First-principles data

Task: estimate the r2SCAN, harmonic result for gallium vanadate (#63).
Answer: lowest zone-center optical phonon frequency from r2SCAN (imaginary modes shown as negative) 158 1/cm, highest Γ-point phonon frequency without LO-TO splitting (r2SCAN) 963 1/cm, minimum r2SCAN phonon frequency at cell-doubling zone-boundary points (negative if imaginary) 90 1/cm, r2SCAN imaginary soft-mode frequency (most negative value, 0 if none) 0 1/cm, upper limit of the r2SCAN phonon spectrum 1032 1/cm and mode-averaged phonon frequency ω$_{avg}$ from the r2SCAN meta-GGA 418 1/cm

Q: What does r2SCAN, harmonic give for TiZr$_5$Hf$_6$Ba$_{12}$O$_{36}$ (#47)?
A: The lowest zone-center optical phonon frequency from r2SCAN (imaginary modes shown as negative) is 64 1/cm, the highest Γ-point phonon frequency without LO-TO splitting (r2SCAN) is 811 1/cm, the minimum r2SCAN phonon frequency at cell-doubling zone-boundary points (negative if imaginary) is 43 1/cm, the r2SCAN imaginary soft-mode frequency (most negative value, 0 if none) is 0 1/cm, the upper limit of the r2SCAN phonon spectrum is 814 1/cm and the mode-averaged phonon frequency ω$_{avg}$ from the r2SCAN meta-GGA is 282 1/cm.

Q: What does r2SCAN, harmonic give for InTiB (#187)?
A: The lowest zone-center optical phonon frequency from r2SCAN (imaginary modes shown as negative) is 55 1/cm, the highest Γ-point phonon frequency without LO-TO splitting (r2SCAN) is 824 1/cm, the minimum r2SCAN phonon frequency at cell-doubling zone-boundary points (negative if imaginary) is 29 1/cm, the r2SCAN imaginary soft-mode frequency (most negative value, 0 if none) is 0 1/cm, the upper limit of the r2SCAN phonon spectrum is 825 1/cm and the mode-averaged phonon frequency ω$_{avg}$ from the r2SCAN meta-GGA is 329 1/cm.